First-principles data

hexagonal Li₂O₂ [#194]
functional: HSE
magnetic moment per formula unit: 0.00 μB

Sr2CaLa2Ti3O12 [P1]
functional: r²SCAN
net magnetic moment: 0.00 μB per formula unit

As₂Mn [#58]
functional: HSE
remark: doubtful: the cell isn't fully relaxed; other calculations of this phase find no net moment
magnetic moment per formula unit: 2.96 μB

Th2ONTe2 [Immm]
functional: r²SCAN+rVV10
magnetic moment: 0.00 μB per formula unit

Ga₂Ge₂Li₂Se₃Si₈ [#164]
functional: r²SCAN+rVV10
net magnetic moment per formula unit: 0.00 μB

Ni₂O₇V₂ [#147]
functional: r²SCAN+rVV10
remark: the magnetic order is undecided
total magnetic moment: 0.00 μB/formula unit

As₂Cd₃HgP₃Sb₃ [#1]
functional: HSE
total spin moment: 0.00 μB/formula unit

GeO₆TeZn [#149]
functional: r²SCAN
magnetic moment: 0.00 μB/formula unit

MoS₂Se₂V [#156]
functional: r²SCAN+D3(BJ)
remark: another spin order may be lower
total magnetic moment per formula unit: 0.97 μB

KCuPuBr6 [C2/c]
functional: r²SCAN+U+rVV10
magnetic moment: 4.00 μB per formula unit

Pb3ZnNb2O9 [Cm]
functional: r²SCAN
total spin moment: 0.00 μB per formula unit

F₆LuNaRb₂ [#14]
functional: HSE
total spin moment: 0.00 μB/formula unit